Ti3Ta4SiC4 (P3m1), neutral Si on the C site (site 2 of 4), 48 atoms per supercell, pure elements as reference | DFT (r2SCAN) | energy of formation 4.2 eV
tin monotelluride (SnTe) (Pnma), neutral Te-site vacancy, Te-rich conditions | r2SCAN+rVV10 | energy of formation 2.0 eV
FrIBrCl (R3m), neutral F interstitial, 32 atoms per supercell, pure elements as reference | hybrid DFT (HSE06) | energy of formation -0.6 eV
Hf3ZrN4 (P-6m2), neutral Hf vacancy (site 2 of 2), 32-atom cell, from the pure elements | PET-MAD-S 1.6 (machine-learned potential) | energy of formation 3.6 eV